Simulation summary

orthorhombic SnAg4Mg (space group Cmmm)
functional: DFT-r2SCAN
free-carrier plasma frequency: 7.03 eV
v_F,rms: 12.0 ×10⁵ m/s
ρλ: 12.2 ×10⁻¹⁶ Ω m²
lowest Drude plasma frequency: 6.87 eV
highest plasma frequency ω_p in any direction: 7.17 eV
ρ_0λ along the best axis: 11.5 ×10⁻¹⁶ Ω m²

hexagonal Sc2CSe (space group P6_3/mmc)
functional: DFT-r2SCAN
free-carrier plasma frequency: 1.03 eV
v_F,rms: 3.55 ×10⁵ m/s
ρλ: 172 ×10⁻¹⁶ Ω m²
lowest Drude plasma frequency: 0.82 eV
highest plasma frequency ω_p in any direction: 1.12 eV
ρ_0λ along the best axis: 149 ×10⁻¹⁶ Ω m²